## orthorhombic Au₃Pd (Fmmm, no. 69)
HISS results
volume of the unit cell: 269.0 Å³
number of formula units Z: 4
volume per atom: 16.81 Å³

## rhombohedral Hf₂Zr₂CN₃ (R3m, no. 160)
PBEsol results
unit cell volume (hexagonal axes, 24 atoms): 284.1 Å³

## monoclinic Fe₁₀O₁₁F₉ (Pm, no. 6)
r2SCAN+U results
volume of the unit cell: 328.2 Å³
number of formula units Z: 1
volume per atom: 10.94 Å³

## orthorhombic La₂WO₆ (Ccce, no. 68)
r²SCAN results
unit cell volume (Z = 4): 541.1 Å³
volume per atom: 15.03 Å³

## Mn3ZnGe2 (P6/mmm)
LDA results
remark: doubtful
volume of the conventional unit cell (Z = 1): 81.08 Å³

## trigonal Nb₂CN (P3m1, no. 156)
PBEsol results
unit-cell volume: 53.05 Å³
number of atoms in the cell: 4
volume per atom: 13.26 Å³

## SrMgZn4 (P6/mmm)
HSE06 results
unit cell volume: 128.5 Å³
number of atoms in the cell: 6
volume per atom: 21.42 Å³

## monoclinic Ag₂HgSiSe₃Te (Cm, no. 8)
r²SCAN results
cell volume V (16 atoms): 434.3 Å³